Simulation summary

At the DFT-r2SCAN level, the (0 0 1) CaPdBN surface [P4/nmm, #129] (top layer CaN, then B) shows a tensile surface stress averaged over directions of 1.8 N/m.
At the DFT-r2SCAN level, CaZn<sub>2</sub>Ti<sub>2</sub>O<sub>7</sub> [Imm2, #44] (temperature: 300 K) shows a lattice thermal conductivity (a) of 6.7 W/(m K), a lattice thermal conductivity (b) of 4.4 W/(m K) and a lattice thermal conductivity (c) of 5.6 W/(m K).
According to DFT-PBEsol, a substitutional K impurity at the Rb site in ordered Cs0.75Rb0.25Br [No. 139] (site fraction 1/5) has a substitution energy of 0.10 eV.
According to DFT-r2SCAN, the (10-10) surface of ZrTiInN [P-3m1] (ending in In (out of ZrTiIn) over ZrTi (out of ZrTiIn) and 2 N) has a work function of 3.79 eV.
At the DFT-r2SCAN level, Ti<sub>4</sub>RhN<sub>2</sub> [Cmcm, #63] shows a states at the Fermi level of 0.41 per eV per atom.
At the DFT-r2SCAN level, K<sub>4</sub>NaF<sub>6</sub> [R-3c, #167] shows a magnetic moment of 0.09 μB per atom.
At the r²SCAN+rVV10 level, KAgCl<sub>4</sub> [C2/c, #15] shows an energy above hull of 30 meV/atom, a cohesive energy of 2.67 eV/atom and a density of 3.05 g/cm³.
According to DFT-r2SCAN, LaMoN<sub>3</sub> [Ama2, #40] has a volume of 16.3 Å³ per atom.
At the DFT-HSE06 level, the (1 0 0) rocksalt MgSe surface (top layer MgSe, then MgSe, from the bulk band edges) shows a surface electron affinity of 3.03 eV.
At the DFT-HSE06 level, C<sub>16</sub>H<sub>10</sub>Fe<sub>4</sub>O<sub>12</sub>S<sub>4</sub> [P-1, #2] shows a calculated band gap of 3.29 eV.
At the DFT-r2SCAN level, AgAsS2 [R-3] shows a bulk over shear modulus of 2.38, a longitudinal sound speed of 3.30 km/s, a transverse sound speed of 1.71 km/s, a mean sound speed of 1.92 km/s, a Debye temperature of 203 K and a minimum lattice thermal conductivity of 0.47 W/(m K).
At the DFT-r2SCAN level, BaSrZnWO<sub>6</sub> [F-43m, #216] shows a nearest neighbours (W–O) of 1.92 Å, a nearest neighbours (Zn–O) of 2.10 Å, a nearest neighbours (Ba–O) of 2.84 Å and a nearest neighbours (Sr–O) of 2.84 Å.
At the DFT-r2SCAN level, K<sub>2</sub>UTiN<sub>4</sub> [P2/m, #10] shows a mean Bader basin volume (K) of 17.8 Å³, a mean Bader basin volume (U) of 15.2 Å³, a mean Bader basin volume (Ti) of 8.3 Å³ and a mean Bader basin volume (N) of 15.0 Å³.
At the r²SCAN+rVV10 level, Pm-3m SrZrO3(100) on P-6m2 InSe(0001) shows a work of separation of 0.351 J/m², a shortest distance across of 3.05 Å and an interface dipole of 0.186 eV.
According to PBEsol+DMFT at 600 K with a fixed double counting, paramagnetic, CaYFe<sub>4</sub>Si<sub>4</sub> [P4/mmm, #123] (double counting: fixed, bands: pbesol, kelvin: 600) has a paramagnet's gap by DMFT of 0.0 eV, a mass enhancement by DMFT of 2.62, an electronic heat capacity coefficient γ by DMFT, per formula unit of 89.1 mJ/(mol K²), a paramagnet's largest lasting local moment along one axis by DMFT of 1.23 μB and a largest instantaneous local moment along one axis by DMFT of 2.05 μB.
At the DFT-r2SCAN level, Li<sub>2</sub>Cu<sub>4</sub>AuAsCl [P4/nmm, #129] shows a density of 7.15 g/cm³, an energy above competing phases of 26 meV/atom, a cohesive energy of 3.52 eV/atom and a states at Fermi level of 0.31 per eV per atom.